Calculated properties

B4P3Sb in P3m1, +1% uniaxial strain along [1-100], other dimensions held by PBEsol+D3(BJ) -> calculated band gap 0.00 eV
C10H6Cl2N2S2 in P-1, no. 2, at 1 GPa by LDA -> calculated band gap 2.37 eV
C10H18CdO9 in C2/c, no. 15 by HSE06 -> calculated band gap 5.12 eV
AgPbF6 in P-1, no. 2 by r2SCAN -> calculated band gap 1.03 eV